DFT results

Within r2SCAN, Fe3Rh in #123 is found to have an average formation energy E_f for a vacancy set of 2.03 eV.

Sr4Pt in #10 was studied in MS-B86bl, where its mean atomic volume equals 48.1 Å³ per atom.